Calculated properties

Task: estimate the r²SCAN+rVV10 result for a-Se-Ge-Sn (19 at.% Ge and 5 at.% Sn, balance Se) (remark: a learned potential made the glass; this method failed its lab check; its conductivities tend to be low).
Answer: diffuson thermal conductivity (Allen-Feldman) at 300 K 0.135 W/m-K and D_th at 300 K 0.107 mm²/s

Task: estimate the r²SCAN with HSE06 band edges result for Cr at the In position (CrIn) in rh-indium oxide.
Answer: luminescence band width at 300 K for capture of an electron by the defect with charge +2 0.61 eV